We ran r²SCAN on BaLaCuO4 in I4mm and found that its unit cell volume is 196.2 Å³ and its number of atoms in the cell is 14.